DFT results

1T-hafnium(IV) selenide (P$\bar{3}$m1, no. 164), H at an interstitial site (H$_{\mathrm{i}}$) | r²SCAN+rVV10 with HSE06 band edges | transition level above valence band (+1/-1): 0.76 eV | transition level below conduction band (+1/-1): 0.39 eV
Pb3TiO5 (P21), electrons | r²SCAN + spin-orbit coupling | Seebeck coefficient at 600 K (doping 1e+18 per cm³): -691 μV/K | Seebeck coefficient at 600 K (doping 1e+19 per cm³): -493 μV/K | Seebeck coefficient at 600 K (doping 1e+20 per cm³): -296 μV/K | Seebeck coefficient at 600 K (doping 1e+21 per cm³): -110 μV/K
ScTlSnBr$_{6}$ (P312, no. 149), uniaxially strained by -1.5% along [1$\bar{1}$00] | DFT-r2SCAN | energy relative to the unstrained cell: 0.230 meV/atom | uniaxial stress, positive in tension: -0.132 GPa
SbO(SO$_{4}$) (P$\bar{1}$, no. 2) | DFT-r2SCAN | static permittivity: 21.1